Calculated properties

[G0W0 from r2SCAN, with spin-orbit coupling where it matters, averaged at 300 K, over all directions] AgCd2GaS4 [Pmn21]: direction-averaged hole mass from G0W0 = 1.05 m_0